The 155Gd Mössbauer spectrum of triclinic NbGd3O7 (P-1, #2) was studied in r2SCAN meta-GGA, where its mean isomer shift against a source in SmPd3 equals 0.54 mm/s.